HSE06 with spin–orbit coupling run on alpha-germanium monosulfide, hole carriers finished: highest power factor normalised by the relaxation time at 300 K = 13 ×10¹⁰ W/(m K² s), highest power factor normalised by the relaxation time at 600 K = 39 ×10¹⁰ W/(m K² s), highest power factor normalised by the relaxation time at 900 K = 64 ×10¹⁰ W/(m K² s)
r²SCAN run on ThRu2Ge2 in I4/mmm finished: absolute value of eQV_zz/h at the ruthenium nucleus = 6.12 MHz, highest zero-field quadrupole resonance frequency of the Ru nuclei = 1.84 MHz, main component Vzz of the EFG tensor at Ge = 6.22 ×10²¹ V/m², EFG asymmetry parameter η at the Ge site = 0.00, absolute value of eQV_zz/h at the germanium nucleus = 29.5 MHz, highest zero-field quadrupole resonance frequency of the Ge nuclei = 4.91 MHz
r²SCAN+rVV10 run on K2CaYbP2 in P-4m2 finished: energy above the ground-state hull = 38 meV/atom, crystal binding energy relative to isolated atoms = 3.19 eV per atom, volumetric mass density = 3.21 g/cm³, E_form (SOC) = -0.952 eV per atom
r²SCAN+rVV10 run on monoclinic La6CTe5 in #12 finished: density of states at the Fermi level with spin-orbit coupling = 0.57 per eV per atom